r²SCAN+D4 run on disilyl telluride (Si2H6Te) (space group #2) finished: lattice energy (E_latt) = 50.6 kJ/mol
r²SCAN+D4 run on AlTeI7 (space group #2) finished: lattice energy (E_latt) = 138.7 kJ/mol
r²SCAN+rVV10 run on H3B3O3 (space group #146) finished: lattice energy (E_latt) = 37.2 kJ/mol
r²SCAN+rVV10 run on ReOF5 (space group P-1) finished: lattice energy (E_latt) = 59.9 kJ/mol